DFT results

Sc5Ir4Pd (P4/mmm) by DFT (r2SCAN) -> ηQ(Pd) 0.00
Al2Pt9Ta (P4/mmm) by DFT (r2SCAN) -> ηQ(Ta) 0.00, Vzz(Al) 0.13 ×10²¹ V/m², ηQ(Al) 0.00
K2BeVSe4 (Fddd) by r2SCAN+rVV10 -> ηQ(V) 0.14, abs(CQ) for V 4.43 MHz, highest V NQR frequency 0.947 MHz, Vzz(Se) 5.49 ×10²¹ V/m², ηQ(Se) 0.58
LaNi4P12 (Im-3) by DFT (r2SCAN) -> ηQ(P) 0.92
Ba2Sr6Ca (C2/m) by DFT (r2SCAN) -> ηQ(Ba) 0.60, ηQ(Ca) 0.30
GaZn6Ca2 (P-3m1) by DFT (r2SCAN) -> ηQ(Ga) 0.00, abs(CQ) for Ga 7.28 MHz, highest Ga NQR frequency 3.64 MHz
PtHf6Sb2 (P-62m) by DFT (r2SCAN) -> ηQ(Sb) 0.00